{"compound": "intermetallic Ti₈Fe₃CoIn₄", "space_group": "P1", "method": "DFT (r2SCAN)", "average nearest-neighbor distance around Fe (CN = 9) [Å]": 2.542}